Calculated properties

| compound | symmetry | functional | result |
|---|---|---|---|
| CNNbZr | P21/m, #11 | OFR2 | unit cell volume (Z = 2) 93.07 Å³ |
| ordered Ba0.25Sr0.75SnO3 | P4/mmm, #123 | rigid-ion Morse (force field) | cell volume (20 atoms) 272.2 Å³; volume per atom 13.61 Å³ |
| ordered Si0.375Ge0.625 | Pm, #6 | PBEsol | conventional cell volume (16 atoms) 348.4 Å³ |
| GeW2 | P-3m1, #164 | r²SCAN+rVV10 | cell volume (3 atoms) 47.42 Å³ |
| InAlAsSb | P3m1 | PBEsol | volume of the conventional unit cell (4 atoms) 113.9 Å³ |
| CuZn4AlS6 | C222 | HSE06 | conventional cell volume 468.7 Å³; number of formula units Z 2 |
| Sr(SCN)2 (strontium thiocyanate) | C2/c, #15 | HSE06 | conventional cell volume (Z = 4) 551.9 Å³ |
| NiPt2W | I4/mmm, #139 | PBEsol | cell volume 111.1 Å³; number of atoms in the cell 8 |
| BaNiFeF7 | Imma | PBE | cell volume V 650.0 Å³; number of formula units Z 4 |
| Al3BN2P2 | P3m1 | r²SCAN+D3(BJ)-ATM | cell volume 104.1 Å³; number of atoms in the cell 8 |
| HgW8 | I4/mmm, #139 | HSE12s | cell volume V 292.3 Å³; number of atoms in the cell 18 |
| Co3FeGeNi3 | P4mm, #99 | MACE-MPA-0 (machine-learned potential) | volume of the unit cell (Z = 1) 91.01 Å³; volume per atom 11.38 Å³ |
| MoO5Zr | C2/c, #15 | r²SCANh | unit cell volume 460.3 Å³; number of atoms in the cell 28 |
| HfZrSSe3 | Cm | PET-MAD-S 1.6+D3(BJ) (machine-learned potential) | conventional cell volume 296.3 Å³; number of atoms in the cell 12 |
| scheelite-type scandium vanadate | - | PBEsol | cell volume (Z = 4) 247.7 Å³ |
| Ge14PbSi | P3m1, #156 | MACE-MPA-0 (machine-learned potential) | unit cell volume (16 atoms) 387.5 Å³ |